First-principles data

Crystal  Symmetry  Method  Result
BiAgF₄  R-3m  PBE+D3  unit-cell volume (hexagonal axes, Z = 3) 292.3 Å³
ZrPt2Ga  P63/mmc  optB88-vdW  cell volume V 140.6 Å³; number of formula units Z 2
NaNO2  Imm2  PBE+D3(BJ)  unit cell volume (8 atoms) 107.0 Å³
Zn5TeSe4  I-4  DFT (r2SCAN)  volume of the conventional unit cell 476.4 Å³; number of formula units Z 2; volume per atom 23.82 Å³
Zr₃Si₃N₈  R-3m  vdW-DF3-opt2  cell volume V (hexagonal axes, Z = 3) 463.0 Å³
lithium metaplumbate  C2/c  DFT-PBEsol  volume of the conventional unit cell (24 atoms) 256.7 Å³
Pd₃CoFe₂  P2/m  DFT (LDA)  conventional cell volume 75.71 Å³; number of atoms in the cell 6
GaCd₂AuO₄  Aem2  DFT-PBEsol  cell volume V 477.2 Å³; number of formula units Z 4